Computed values

Task: estimate the r2SCAN+rVV10 result for PaAc2Rb2S6 (C2/m, monoclinic).
Answer: electron effective mass m_n* (density of states) 4.9 m_0, effective density of states in the conduction band at room temperature 2.7e+20 per cm³, separation between the lowest conduction band and the next one of the same spin 0.00 eV, absolute energy difference between the majority- and minority-spin conduction band edges 0.11 eV, hole density-of-states effective mass 11 m_0 and valence-band effective DOS at room temperature 9.6e+20 per cm³

Q: What does r2SCAN give for TlBa2AcO5 (Cmc21)?
A: The electron effective mass m_n* (density of states) is 0.53 m_0, the effective density of states in the conduction band at room temperature is 9.7e+18 per cm³, the E_CB2 − E_CB1 is 0.43 eV, the effective mass (holes) is 3.0 m_0, the hole density-of-states effective mass is 7.9 m_0 and the valence-band effective DOS at room temperature is 5.6e+20 per cm³.